Calculated properties

At the PBEsol+DMFT level, the (110) surface of RhNiZn2 (Fm-3m) (8.2 Å film) shows an electronic specific heat coefficient of 6.064 mJ/(mol K²).
At the PBEsol+DMFT level, orthorhombic Ga2Ti5ZrN2 (Amm2) shows an electronic specific heat coefficient of 17.20 mJ/(mol K²).
According to PBEsol+DMFT, B2 AlRu (Pm-3m) has an electronic specific heat coefficient of 4.554 mJ/(mol K²).
At the PBEsol+DMFT level, triclinic Pt2NiCo (P-1) shows an electronic specific heat coefficient of 70.80 mJ/(mol K²).
At the PBEsol+DMFT level, orthorhombic Mo2BaO4 (Cmcm) shows an electronic specific heat coefficient of 6.398 mJ/(mol K²).
According to PBEsol+DMFT, hexagonal In3PtPd2Ti3 (P-62m) has an electronic specific heat coefficient of 33.669 mJ/(mol K²).
According to PBEsol+DMFT, BaIr2Co (R3m) has an electronic specific heat coefficient of 51.88 mJ/(mol K²).
At the PBEsol+DMFT level, orthorhombic CoHf5 (Cmmm) shows an electronic specific heat coefficient of 20.328 mJ/(mol K²).
At the PBEsol+DMFT level, orthorhombic CoSc2P (Amm2) shows an electronic specific heat coefficient of 10.600 mJ/(mol K²).
At the PBEsol+DMFT level, monoclinic BiSnPdSb (Pm) shows an electronic specific heat coefficient of 3.524 mJ/(mol K²).
At the PBEsol+DMFT level, tetragonal Ti2GeSi3 (P4/nmm) shows an electronic specific heat coefficient of 12.306 mJ/(mol K²).
At the PBEsol+DMFT level, hexagonal InRuSc (P-62m) shows an electronic specific heat coefficient of 5.859 mJ/(mol K²).
According to PBEsol+DMFT, NiPS (P21/c) has an electronic specific heat coefficient of 5.181 mJ/(mol K²).
According to PBEsol+DMFT, tetragonal Al8Fe4Hf (I4/mmm) (pressure: 7.5 GPa) has an electronic specific heat coefficient of 127.30 mJ/(mol K²).
At the PBEsol+DMFT level, monoclinic Al6Ti (C2/m) shows an electronic specific heat coefficient of 14.007 mJ/(mol K²).
According to PBEsol+DMFT, YNi2C2 (Fddd) has an electronic specific heat coefficient of 6.570 mJ/(mol K²).